{"formula": "zinc-blende GaAs", "case": "pair made of a Se substitutional on As and a C substitutional on As", "xc": "HSE06", "remark": "shallow levels aren't counted", "only thermodynamically stable charge state [e]": 0}